| crystal | symmetry | case | functional | remark | result |
|---|---|---|---|---|---|
| zinc-blende InP | F-43m | interstitial O, in the growth that favours it most | r²SCAN+rVV10 with HSE06 band edges | further charges may be stable | charge-state 0 formation energy (E$_F$ at the VB maximum) 1.81 eV; charge-state -2 formation energy (E$_F$ at the VB maximum) 4.97 eV |
| orthorhombic GeMgYb | #62 | - | MS-PBEl | - | density of electronic states g(E) within roughly 0.4 eV on either side of the Fermi level 0.132 states/eV per atom |
| CaZnGe | P63/mmc | - | HSE06 | doubtful: it includes the strain energy of another functional's geometry | formation energy -0.55 eV atom⁻¹ |
| cubic PZn$_2$ | #225 | - | PET-OMat-S (machine-learned potential) | - | formation energy 0.04 eV atom⁻¹ |